First-principles data

We ran r2SCAN+rVV10 on glassy AsSbTe (atomic ratio As:Sb:Te = 13:32:55) (remark: a learned potential made the glass; this method failed its lab check; its conductivities tend to be low) and found that its κ_AF at 100 K is 0.151 W m-1 K-1, its κ_AF at 150 K is 0.157 W m-1 K-1, its κ_AF at 200 K is 0.160 W m-1 K-1, its κ_AF at 250 K is 0.161 W m-1 K-1, its κ_AF at 400 K is 0.162 W m-1 K-1 and its κ_AF at 500 K is 0.162 W m-1 K-1.

When Sc6RuP2 (P-62m) is calculated with DFT (LDA) (remark: doubtful: it includes the strain energy of another functional's geometry), the E_form is -0.90 eV/atom.

We ran DFT-HSE06 on AgZnInTe₃ (Cm) and found that its calculated E_g^dir is 0.97 eV, its ρ is 5.73 g/cm³ and its energy relative to competing phases is 15 meV atom⁻¹.

When Mn₂FeAl (Pmmm) is calculated with DFT-r2SCAN, the elastic modulus c11 is 153 GPa, the elastic modulus c12 is 67.7 GPa, the elastic modulus c13 is 94.1 GPa, the elastic modulus c22 is 160 GPa, the elastic modulus c23 is 65.7 GPa and the elastic modulus c33 is 112 GPa.

We ran r2SCAN+U shifted to the HSE06 gap on In₂CrVO₆ (R3) and found that its calculated absorption onset energy minus bandgap is 0.30 eV, its photon energy at which the direct absorption coefficient reaches 10 μm⁻¹ is 3.88 eV, its 589 nm absorption coefficient due to k-conserving transitions is 0.00 per μm and its limiting efficiency of a 0.5-micrometre-thick solar cell based on the direct absorption spectrum is 4.8 %.

When spinel MgGa₂O₄ is calculated with DFT-r2SCAN, the high-frequency relative permittivity is 3.43, the ionic contribution to the dielectric constant is 6.17, the refractive index is 1.85, the double refraction is 0.000, the sub-bandgap reflectance is 0.089 and the electronic polarizability volume is 7.75 Å³ per formula unit. In the lab, MgGa2O4 (Fd-3m) shows a refractive index of 1.869 (spinel, single crystal, at 800 nm, ellipsometry).

We ran BLYP+D3(BJ)-ATM on Li₂ZnSiTe₄ (I4̄2m) and found that its atomic volume is 27.2 Å³ per atom.

We ran N12 on ordered GaP₀.₆Sb₀.₄ (R3m) (+1.6% uniaxial strain along [11-20]) and found that its lowest optical phonon frequency at Γ (imaginary shown as negative) is 39.04 cm-1.